First-principles data

r2SCAN with spin–orbit coupling gives C4H4N4Cl2 [#14] a hole-band spin splitting of 0.00 meV, a VB spin-splitting coefficient α of 0.00 eV Å, a spin splitting of the conduction band of 0.00 meV and a k-linear conduction-band spin-splitting coefficient of 0.00 eV Å. r2SCAN+rVV10 predicts that the neutral Vac_S defect in Sr3Sn5S12 [#230] (S-rich conditions) has a formation energy without structural relaxation of 2.01 eV and a ΔM_tot of 0.0 Bohr magnetons. r2SCAN meta-GGA gives sodium yttrium oxide (NaYO2) [#15] an electron band mass of 0.84 m₀. optPBE-vdW predicts that CdVO3 [#140] has a density of electronic states g(E) within roughly 0.2 eV on either side of the Fermi level of 0.475 states/eV per atom, a degree of spin polarisation around E_F of 72.01 % and a highest spin moment of any atom of 0.953 Bohr magnetons. r2SCAN meta-GGA gives GaGeO3 [#162] a total magnetic moment per atom of 0.0 Bohr magnetons per atom. DFT (PBEsol) predicts that RbGeP [R3m] has a lowest optical phonon frequency at Γ (imaginary shown as negative) of 73.16 1/cm, a direction-averaged lattice contribution to the thermal conductivity at 300 K of 3.923 W/mK, a phonon thermal conductivity κ_ph in the plane normal to c at 300 K of 4.665 W/mK, a c-axis component of the lattice thermal conductivity tensor at 300 K of 2.439 W/mK and a Tr(κ_L)/3 at 300 K with zero isotopic mass variance of 4.073 W/mK. r2SCAN meta-GGA gives Li3Mn4CoNi4Ge4 [#215] a density ρ of 7.00 g/cm3, an energy above the convex hull of competing phases of 24 meV/atom, an atomization energy per atom of 3.85 eV atom⁻¹ and an electronic DOS g(E_F) of 0.18 per eV per atom. r2SCAN meta-GGA predicts that Y2Rh3Sb [#194] has a principal EFG component V_zz at the Y site of 0.75 ×10²¹ V/m², a (V_xx − V_yy)/V_zz at the Y site of 0.00, a principal EFG component V_zz at the Rh site of -5.89 ×10²¹ V/m², a (V_xx − V_yy)/V_zz at the Rh site of 0.04, a principal EFG component V_zz at the Sb site of -2.38 ×10²¹ V/m² and a (V_xx − V_yy)/V_zz at the Sb site of 0.00. r2SCAN meta-GGA gives the Y_Ca defect in SrCa2Mg9 [#166] (site fraction 1/8) (remark: doubtful: it includes the strain energy of another functional's geometry) a substitution energy of 0.0 eV. r2SCAN+rVV10 with HSE06 band edges predicts that the H_i defect in Ba3S4I2 [#15] (in the growth regime where the defect forms most readily) has a formation energy in the +1 charge state with the Fermi level at the valence band maximum of 0.22 eV, a formation energy in the 0 charge state with the Fermi level at the valence band maximum of 1.56 eV and a formation energy in the -1 charge state with the Fermi level at the valence band maximum of 2.58 eV. HSE06 hybrid DFT gives the (1 0 0) surface plane of In6GaBi2 [#12] (t_film = 9.2 Å) a computed band gap E_g of 0.0 eV. r2SCAN with spin–orbit coupling predicts that Sr4Bi2O [P21/m] (remark: The undoped crystal's own electrons and holes change the coefficient by 10 μV/K or more up to 10¹⁹ per cm³ at 600 K and up to 10²⁰ at 900 K, and the second set's often at heavier doping and lower temperature too. Those values, of which some even have their sign reversed, hang on the gap, and on giving electrons and holes the same relaxation time. r2SCAN usually makes a gap too narrow. HSE06 gives these bands a gap of 0.14 eV) has a S (undoped, highest-σ direction, 300 K) of -73 μV/K, a S (undoped, highest-σ direction, 600 K) of -132 μV/K, a S (undoped, highest-σ direction, 900 K) of -165 μV/K, a 300 K undoped thermopower along the axis of second-highest σ of -248 μV/K, a 600 K undoped thermopower along the axis of second-highest σ of -192 μV/K and a 900 K undoped thermopower along the axis of second-highest σ of -155 μV/K. r2SCAN+rVV10 predicts that 1L-WTe2/1L-WSeS has an E_b of 17.52 meV Å⁻², an interlayer distance d of 3.647 angstrom and an interface dipole (ID) of -0.087 eV. r2SCAN with spin–orbit coupling gives hole transport in WZ gallium arsenide (remark: The undoped crystal's own electrons and holes change the coefficient by 10 μV/K or more up to 10¹⁸ per cm³ at 900 K, and the second set's often at heavier doping and lower temperature too. Those values hang on the gap, and on giving electrons and holes the same relaxation time. r2SCAN usually makes a gap too narrow. HSE06 gives these bands a gap of 1.23 eV) a thermopower S with 1e+18 carriers/cm³ at 300 K of 365 μV/K, a thermopower S with 1e+19 carriers/cm³ at 300 K of 197 μV/K, a thermopower S with 1e+20 carriers/cm³ at 300 K of 93 μV/K and a thermopower S with 1e+21 carriers/cm³ at 300 K of 33 μV/K. r2SCAN meta-GGA predicts that dinickel silicide (Ni2Si) [#225] (using the Ir2Si cell parameters) has a total magnetic moment per atom of 0.1 Bohr magnetons per atom. r2SCAN meta-GGA predicts that Ba3In2Si2 [#71] has a CIELAB lightness L* of 71, an a* value of 1, a b* value of -4 and a chroma (C*_ab) of 4.